HSE06 run on Sn3Pb3S4Se2 [P3m1], under uniaxial strain of -2% in the [11-20] direction finished: uniaxial stress, positive in tension = -1.064 GPa